Cd2Si2As3P [No. 5], at 300 K
functional: r2SCAN
upper cut-off frequency enclosing 50% of the integrated spectral thermal conductivity κ(ω) for 100 nm grains: 48 cm-1
upper cut-off frequency enclosing 90% of the integrated spectral thermal conductivity κ(ω) for 100 nm grains: 146 cm-1

YCu3S3 [No. 162], p-type carriers
functional: HSE06+SOC
peak thermoelectric power factor per relaxation time at 300 K: 13 ×10¹⁰ W/(m K² s)
peak thermoelectric power factor per relaxation time at 600 K: 36 ×10¹⁰ W/(m K² s)
peak thermoelectric power factor per relaxation time at 900 K: 57 ×10¹⁰ W/(m K² s)

InGa2TeSe2 [P3m1], +3.6% biaxial strain in the (0001) plane
functional: MACE-MPA-0+D3(BJ) (machine-learned potential)
strain-induced change in total energy: 18.26 meV atom⁻¹
avg. in-plane stress (+ = tension): 2.761 GPa

chalcopyrite CuGaS2 [I-42d], Cu and Ga on each other's sites, charge: 0
functional: r2SCAN
formation energy of a pair of neighbouring anti-site defects: 1.23 eV

HfPd6Al [No. 123]
functional: r2SCAN
modulus of rigidity (G): 73.9 GPa
Young modulus: 196 GPa
Poisson coefficient: 0.33
ρ_calc: 11.6 g/cm3
bulk modulus −V(∂P/∂V): 187 GPa
universal anisotropy: 0.90

BaSrCa2Bi2O [I4mm]
functional: PBEsol
conduction-band effective mass: 0.13 m₀

hexagonal Dy (10-10)/rhombohedral SmSI (0001)
functional: r²SCAN+rVV10
shortest nearest-neighbour distance across the interface: 3.03 Å
interface dipole barrier: -0.26 eV

TiWP2(10-11) [No. 164]
functional: r2SCAN
work function φ: 3.3 eV

K3Zn2O4 [No. 15]
functional: r2SCAN
density of states at the Fermi level: 0.55 per eV per atom

NaNi2Se2 [No. 164], no spin
functional: r2SCAN
incompressibility: 59 GPa

YbZnF4 [No. 14]
functional: HSE06
calculated E_g^dir: 0.28 eV

TiRhAl5 [No. 123]
functional: r2SCAN
remark: metallic, and in good metals electrons carry most of the heat
κ_el at 300 K from the Wiedemann–Franz relation: 50 W m⁻¹ K⁻¹
B/G: 1.70
longitudinal sound velocity v_L: 7.23 km s⁻¹
shear sound velocity: 4.15 km s⁻¹
Debye-averaged speed of sound: 4.61 km s⁻¹
T_Debye: 545 K
minimum lattice thermal conductivity κ_min: 1.4 W m⁻¹ K⁻¹

AgRhSnS4 [No. 74]
functional: r2SCAN
closest Rh–S contact distance: 2.39 Å
closest Ag–S contact distance: 2.49 Å
closest Sn–S contact distance: 2.55 Å

CaCdO2 [No. 152], on the lattice of SrCdO2
functional: PBEsol
remark: without LO-TO splitting
highest Γ-point phonon frequency: 434 cm-1

Au6Sn7Si3P12 [No. 35]
functional: r²SCAN+rVV10
modulus of rigidity (G): 37 GPa
Young modulus: 96 GPa

RuPS [No. 14], at 300 K
functional: r2SCAN
median mean free path (MFP) of heat-conducting phonons: 110 nm
median v_g of heat-carrying phonons: 4.2 km s⁻¹
median phonon lifetime (heat-carrying modes): 23 ps

VInO3 [No. 15], random solid solution
functional: r²SCAN+U
volume per atom: 11 Å³/atom

K2F13 [No. 2]
functional: r2SCAN
volume magnetization μ_0M: 0.049 T

RbY2BiTe2(01-11) [No. 164]
functional: r²SCAN+rVV10
surface energy γ: 0.6 J/m2

Ca2Ag2US6 [No. 12]
functional: r²SCAN+rVV10
energy separation between the two highest valence bands: 0.67 eV

SrAl3Si [No. 107]
functional: r²SCAN+SOC
density of states N(E) averaged over approximately E_F ± 0.4 eV: 0.346 states/eV per atom

TiPt5As [No. 123]
functional: r2SCAN
mean Bader basin volume V_Bader of Ti: 8.8 Å³
mean Bader basin volume V_Bader of Pt: 17.8 Å³
mean Bader basin volume V_Bader of As: 13.7 Å³

Hf2GaN [No. 194], +1% uniaxial strain along [1-100]
functional: PET-OMat-S (machine-learned potential)
volume per atom: 16 Å³/atom

BaSbO(BO3) [No. 62], substitutional F impurity at the O site, site 4c at 0.41 0.25 0.58
functional: r²SCAN with HSE06 band edges
emission linewidth at 300 K for hole capture by the -1 charge state: 0.71 eV